Simulation summary

Experiment gives CdO (cubic, Fm-3m) a Debye temperature of 415 K. According to PBEsol, hexagonal CdO (P6₃/m, #176) has an elastic tensor component C44 of 11.09 GPa, a Hill-averaged Poisson ratio of 0.425, a speed of sound (longitudinal, polycrystalline) of 4.248 km/s, an aggregate shear-wave velocity VS of 1.531 km/s and an elastic Debye temperature θD of 191.7 K. At the r2SCAN level, NaSr3NbO6 (R-3c) shows a wavenumber of the most intense infrared band of 328 1/cm, an intensity of the strongest IR band of 2181 km/mol, a total infrared absorption intensity of 9685 km/mol and a maximum polar-mode LO frequency ωLO of 653 1/cm. At the WC level, tetragonal Ni₂GaAl (P4/mmm, #123) shows an E_f of -0.54 eV atom⁻¹. At the r2SCAN level, tetragonal Mg₄Pd₃Zn (P4/mmm, #123) shows a shear modulus of 35.0 GPa, a Young's modulus E of 92.7 GPa, a Poisson's ratio ν of 0.32, a mass density of 6.22 g/cm^3, an incompressibility K of 87.5 GPa and an elastic anisotropy index Aᵁ of 3.7.